DFT results

Compound; Space group; Method; Result
tetragonal Mo1 Pd1 Zr6; I4/mmm, #139; r2SCAN meta-GGA; "mean Zr Bader volume 19.9 Å3; mean Mo Bader volume 23.5 Å3; mean Pd Bader volume 23.3 Å3"
orthorhombic Ag2 Ca2 Sn3; Cmcm, #63; r2SCAN meta-GGA; "mean Ca Bader volume 15.6 Å3; mean Ag Bader volume 23.4 Å3; mean Sn Bader volume 33.8 Å3"
tetragonal Bi1 Sc5 Sn2; I4/mcm, #140; r2SCAN meta-GGA; "mean Sc Bader volume 14.8 Å3; mean Sn Bader volume 35.9 Å3; mean Bi Bader volume 42.4 Å3"
monoclinic F1 Mn2 O4 P1; C2/c, #15; r2SCAN+U; "mean Mn Bader volume 10.6 Å3; mean P Bader volume 2.7 Å3; mean O Bader volume 14.6 Å3; mean F Bader volume 13.7 Å3"
tetragonal F5 Fe1 Na1 O1 Rb2; I4mm, #107; r2SCAN+U; "mean Rb Bader volume 23.1 Å3; mean Na Bader volume 8.0 Å3; mean Fe Bader volume 6.7 Å3; mean O Bader volume 15.2 Å3; mean F Bader volume 14.4 Å3"
LuAu3Al7; R-3c; r2SCAN meta-GGA; "mean Lu Bader volume 15.5 Å3; mean Au Bader volume 36.3 Å3; mean Al Bader volume 9.9 Å3"
Bi2Zr2O7; P21; r2SCAN meta-GGA; "mean Bi Bader volume 18.7 Å3; mean Zr Bader volume 10.2 Å3; mean O Bader volume 14.4 Å3"
orthorhombic H4 K2 Zn1; Pnma, #62; r2SCAN meta-GGA; "mean K Bader volume 21.8 Å3; mean Zn Bader volume 16.8 Å3; mean H Bader volume 13.3 Å3"
ScRu4ZnGa2; P4/mmm; r2SCAN meta-GGA; "mean Sc Bader volume 9.2 Å3; mean Ru Bader volume 17.3 Å3; mean Zn Bader volume 10.7 Å3; mean Ga Bader volume 12.2 Å3"
NiAuZn6; P4/mmm; r2SCAN meta-GGA; "mean Ni Bader volume 13.2 Å3; mean Au Bader volume 20.5 Å3; mean Zn Bader volume 12.7 Å3"
RhPd3B2; Pm; r2SCAN meta-GGA; "mean Rh Bader volume 15.6 Å3; mean Pd Bader volume 15.5 Å3; mean B Bader volume 6.4 Å3"
tetragonal Bi1 Ga1 Pd6; P4/mmm, #123; r2SCAN meta-GGA; "mean Pd Bader volume 16.1 Å3; mean Ga Bader volume 12.2 Å3; mean Bi Bader volume 18.3 Å3"
trigonal Cl6 Na1 Sc1 V1; P-31c, #163; r2SCAN+U; "mean Na Bader volume 9.7 Å3; mean Sc Bader volume 9.6 Å3; mean V Bader volume 11.4 Å3; mean Cl Bader volume 31.0 Å3"
tetragonal B2 Cr5 Si1; I4/mcm, #140; r2SCAN meta-GGA; "mean Cr Bader volume 10.0 Å3; mean Si Bader volume 15.1 Å3; mean B Bader volume 9.3 Å3"
orthorhombic As1 Se1; Pmma, #51; r2SCAN+rVV10; "mean As Bader volume 23.1 Å3; mean Se Bader volume 35.5 Å3"
Ba2BiSbO6; Fm-3m; r2SCAN meta-GGA; "mean Ba Bader volume 23.7 Å3; mean Bi Bader volume 15.9 Å3; mean Sb Bader volume 8.9 Å3; mean O Bader volume 14.3 Å3"